DFT results

At the r2SCAN + SOC level, K2Zr(AsO4)2 (P-3) shows a valence spin splitting of 0.00 meV, a valence spin splitting coefficient α of 0.00 eV Å, a conduction spin splitting of 0.00 meV and a conduction spin splitting coefficient α of 0.00 eV Å.
At the r²SCAN level, LaAuAl4Ge2 (R-3m) shows a formation energy of -0.5 eV/atom.
At the PET-OMat-S (machine-learned potential) level, V$_6$CN$_5$ (No. 164) shows a volume of 9 Å³/atom.
According to r²SCAN, Zr$_2$Co$_2$In (No. 127) has a highest phonon frequency of 263 cm-1, a mean phonon frequency of 156 cm-1, a Debye temperature of the mean phonon frequency of 299 K, a widest phonon gap of 38 cm-1, a zero point energy of 29.0 meV/atom and an isochoric specific heat at 298 K of 0.286 J/(g K).
At the r2SCAN shifted to the HSE06 gap level, Pb$_4$Sn$_2$Sb$_2$O$_{13}$ (No. 44) shows a computed onset above band gap of 0.67 eV, an onset of direct absorption at 10 per μm of 3.94 eV, a direct absorption at 589 nm of 0.00 per μm and an efficiency of an ideal solar cell 0.5 μm thick by direct absorption of 3.5 %.
According to revTPSS, AlSnSe2 (I4/mcm) (remark: doubtful: it includes the strain energy of another functional's geometry) has a formation energy of -0.6 eV/atom.
At the r²SCAN level, Ti$_8$FeAg$_3$ (No. 123) shows a field gradient Vzz (Fe) of 1.06 ×10²¹ V/m² and a field gradient's asymmetry (Fe) of 0.00.
According to r2SCAN with spin-orbit coupling, CaGeSBr (P-3m1) has an inversion energy by r2SCAN (negative if inverted) of 0.14 eV.
According to PET-OMat-S (machine-learned potential), Zr$_3$Ir$_6$Fe$_2$Co (No. 12) has a lowest optical phonon at the zone centre (negative if imaginary) of 75.32 cm⁻¹.
According to r²SCAN, Sc$_3$BiAsO (No. 11) has a permittivity at 633 nm (ε1) of 11 and a permittivity at 633 nm (ε2) of 9.2.
At the SCAN+rVV10 level, YbCuIn$_5$ (No. 123) (remark: doubtful: it includes the strain energy of another functional's geometry) shows a formation energy of -0.3 eV/atom.
At the RPBE level, CoP$_2$ (cobalt diphosphide) (No. 14) shows a formation energy of -0.5 eV/atom.
At the r²SCAN level, a neutral missing Ni atom (VNi) (next to 6 Sn and 3 Y) in YNiSn (No. 157) (periodic cell with 27 atoms) shows a mean outward shift of the defect site's first shell of neighbours of 0.007 Å and a largest shift of a host atom of 0.096 Å.
According to PET-MAD-S 1.6 (machine-learned potential), Sr4Te3 (R-3m) (+2% uniaxial strain along [11-20], other dimensions held) has a lowest optical phonon at the zone centre (negative if imaginary) of 35.65 cm⁻¹.
At the r2SCAN+U+rVV10 level, Na$_2$Mn$_2$Cl$_7$ (No. 12) shows an energy above hull of 76 meV/atom and a density of 2.27 g/cm³.
At the r2SCAN with HSE06 band edges level, a F atom occupying an O lattice site (FO) in tetragonal scheelite lutetium niobate shows a unpaired electrons (charge +1) of 0.00 and a unpaired electrons (charge 0) of 1.
At the DD-r2SCANH with spin-orbit coupling level, BiScSe$_3$ (No. 62) shows an excess of the least direct gap over the band gap by DD-r2SCANH of 0.07 eV.
In experiments on LaCrO3 (orthorhombic, Pnma), the optical gap is 3.4 eV (optical measurement). At the r2SCAN+U level, orthorhombic LaCrO3 (lanthanum chromium oxide) (Imma) shows a computed band gap of 2.9 eV.
At the r²SCAN level, Ca2AuSi (P21/m) shows a mean Bader basin volume (Ca) of 15.2 Å³, a mean Bader basin volume (Au) of 36.1 Å³ and a mean Bader basin volume (Si) of 33.4 Å³.
According to r2SCAN+rVV10, the (10-2) Rb$_2$Sb$_4$S$_7$ surface (No. 14) has a surface energy of 0.2 J/m2.
At the PET-OMat-S+D3(BJ) (machine-learned potential) level, BiSbTe$_2$I$_2$ (No. 6) shows a highest zone-centre vibration of the computed cell of 169.9 cm⁻¹ and an energy of mixing from BiTeI and SbTeI in the P3m1 structure of -0.538 meV/atom.
According to r2SCAN+rVV10 and HSE06, PdH2S4O14 (P21/c) has a strongest infrared line of 2958 cm-1, a strongest infrared line's intensity of 8687 km/mol, a total infrared intensity of 21947 km/mol and a highest polar longitudinal frequency of 3072 cm-1.
According to HSE06, a (130)-oriented surface of Pb$_5$ZrTi$_4$O$_{15}$ (PZT 20/80) (No. 35) (PbO termination above O, from the bulk band edges) has a surface ionization energy of 5.9 eV.
According to r2SCAN+rVV10, amorphous Si74Mg26 oxynitride with 16% N (remark: a learned potential made the glass) has a density of 2.641 g/cm³, a Young's modulus of 98.325 GPa, a mean coordination of the cations of 4.124, a mean bond length of 1.755 Å and a formation energy of -2.626 eV/atom.